Simulation summary

The (110) surface of Cs2PbGe (space group I-4c2) was studied in DFT-r2SCAN, where its γ$_{surf}$ equals 0.2 J m-2.

Within DFT-r2SCAN, hexagonal Li$_{3}$AuHg$_{2}$In$_{3}$ (space group P-62m) is found to have an electron occupation of the 5d subshell per gold atom of 9.6, a gold 5d band centre (filled states only, Fermi level at zero) of -5.06 eV, an electron occupation of the 5d subshell per mercury atom of 9.9, a mercury 5d band centre (filled states only, Fermi level at zero) of -7.80 eV, an electron occupation of the 5s subshell per indium atom of 1.4 and an indium 5s band centre (filled states only, Fermi level at zero) of -5.49 eV.